{"compound": "Cu3Te2", "space_group": "P-3m1, trigonal", "method": "rMS-RPBEl", "cell volume V [Å³]": 95.57, "number of atoms in the cell": 5, "volume per atom [Å³]": 19.11}
{"compound": "CuKO2", "space_group": "C2/m, monoclinic", "method": "PET-OMAD-S (machine-learned potential)", "cell volume V (8 atoms) [Å³]": 117.0}
{"compound": "Magnéli phase V6O11", "method": "hybrid DFT (HSE06)", "cell volume V (34 atoms) [Å³]": 341.4}
{"compound": "face-centered cubic Ru", "method": "LAK", "cell volume V (4 atoms) [Å³]": 56.55}